Computed values

compound, symmetry, theory, result
C36 MgZn2, -, DFT (r2SCAN), volume of the unit cell (Z = 8) 384.0 Å³; volume per atom 16.00 Å³
tetragonal CoPtNi2Ag4, "I4mm, no. 107", EAM (force field), cell volume (Z = 2) 233.3 Å³